Computed values

formula	space group	theory	electron DOS mass m_de [m0]	effective conduction band density of states (300 K) [cm^-3]	energy separation to the next conduction band [eV]	effective mass (holes) [m0]	valence-band density-of-states effective mass [m0]	valence band effective density of states N_v at 300 K [cm^-3]
triclinic HgCs4P2S8	P-1, #2	r²SCAN+rVV10	2.4	9.1e+19	0.02	2.7	4.0	2e+20